Calculated properties

According to r²SCAN, V2CrPd (space group P4/mmm, #123) has a crystal density of 7.88 g cm⁻³. According to SevenNet-0 (machine-learned potential), AuNiO2 (space group R-3m, #166) has an average volume per atom of 12.1 Å3/atom. According to r²SCAN, W2Mo3 (space group R-3m, #166) (remark: without LO-TO splitting) has a highest phonon wavenumber at q = 0 (without LO–TO splitting) of 253 cm^-1. According to r²SCAN, Sc3MgRh4 (space group R-3m) has a volume-normalised absorption cross-section of a small spherical particle in water over 400–700 nm of 22 μm²/μm³ and a volume-normalised absorption cross-section of a small spherical particle in water over 700–1350 nm of 4.8 μm²/μm³.